Ga3AuTi12 in #47
functional: r2SCAN meta-GGA
remark: metallic, and in good metals electrons carry most of the heat
Pugh's ratio B/G: 1.61
longitudinal sound velocity v_L: 5.97 km/s
v_t: 3.48 km/s
mean acoustic wave velocity: 3.86 km/s
θ_Debye: 454 K
minimum lattice contribution to the thermal conductivity: 1.1 W/m·K

Sr2Cu4SnGe3 in P-4m2, neutral Sr vacancy, 30-atom cell, from the pure elements
functional: r2SCAN+D3(BJ)-ATM
defect formation energy: 4.00 eV